Computed values

With r2SCAN, we obtain for Pd6PtHg2Tl (Cmmm) a unit cell volume of 332.4 Å³ and a number of atoms in the cell of 20.